* BaZn(CO3)2 [R-3c]: DFT-HSE06 Raman scattering efficiency of the strongest peak above 50 cm⁻¹ (HSE06) 42.8 10⁻⁹ per cm and steradian, HSE06 differential Raman cross section per unit volume summed over all non-LO lines above 50 cm⁻¹ 157.7 10⁻⁹ per cm and steradian, fraction of the total integrated Raman intensity in the strongest peak (HSE06) 27 %, HSE06 maximum zone-center phonon frequency without the non-analytical term correction 1471 cm-1